Computed values

## hexagonal YSH [P6₃/mmc]
optPBE-vdW results
volume of the unit cell: 92.17 Å³
number of atoms in the cell: 6

## tetragonal ordered Ag₂Sb₀.₅As₀.₅ [P4mm]
PET-MAD-S 1.6 (machine-learned potential) results
unit cell volume: 118.2 Å³
number of atoms in the cell: 6

## orthorhombic ordered Sc₀.₆In₀.₄N [Immm]
r2SCAN+SOC results
unit-cell volume (20 atoms): 237.9 Å³

## monoclinic LiPO₃ [P2₁/c]
DFT (r2SCAN) results
unit cell volume (60 atoms): 712.2 Å³
volume per atom: 11.87 Å³